Simulation summary

Compound, Symmetry, Case, Method, Remark, Formation energy E_f [eV]
PbSnSSe, No. 8, "neutral S_Pb defect (site 1 of 2), relative to the pure elements, supercell of 36 atoms", r2SCAN+rVV10+SOC, doubtful: it includes the strain energy of another functional's geometry, 1.7
Zr12Co15Al32, No. 123, "neutral V_Co defect, Co-rich limit", DFT-PBEsol, -, 1.0
Tl3SCl, C2/m, "neutral Cl vacancy, 30-atom cell, from the pure elements", hybrid DFT (HSE06), doubtful: it includes the strain energy of another functional's geometry, 2.6
C2H5KN3O4PS, No. 2, "neutral V_N defect, Wyckoff 2i, x = 0.22, y = 0.64, z = 0.45, nitrogen-rich growth", r2SCAN+rVV10, -, 2.6
TiTaC2, R-3m, "neutral C vacancy, C-rich", DFT (r2SCAN), -, 0.7
Ca2Pt7CuP3, No. 119, "neutral Cu_i defect, relative to the pure elements, supercell of 26 atoms", PET-OMAD-S (machine-learned potential), -, 0.5
TlBi4In6AlS18, Pm, "neutral S vacancy, S-rich", HSE06+D3, -, 0.9
BeHg6Te7, R3, "neutral Te vacancy (site 1 of 3), 28-atom cell, from the pure elements", DFT-PBEsol, -, 1.3